Computed values

1. Zr4Cr (I4/m): r2SCAN energy above hull 116 meV/atom, cohesive energy 5.13 eV/atom, states at Fermi level 1.23 per eV per atom, unenhanced Sommerfeld coefficient 14.50 mJ/(mol K²), density 6.38 g/cm³
2. Hf3Cu (Pm-3n): r2SCAN energy above hull 193 meV/atom, cohesive energy 5.67 eV/atom, states at Fermi level 1.02 per eV per atom, unenhanced Sommerfeld coefficient 9.60 mJ/(mol K²), density 12.89 g/cm³, formation energy with spin-orbit coupling 0.080 eV/atom
3. cubic tetranickel nitride (Ni4N), (001) plane strained biaxially by -2.4%: PBEsol+DMFT electronic heat capacity coefficient γ 27.105 mJ/(mol K²)
4. Hf9Mo4S (P63/mmc): r2SCAN energy above hull 8 meV/atom, cohesive energy 6.22 eV/atom, states at Fermi level 0.69 per eV per atom, unenhanced Sommerfeld coefficient 22.8 mJ/(mol K²), density 12.15 g/cm³, formation energy with spin-orbit coupling -0.317 eV/atom